[DFT-r2SCAN] antiperovskite Na3OCl (remark: without LO-TO splitting): top zone-centre optical mode = 421 cm⁻¹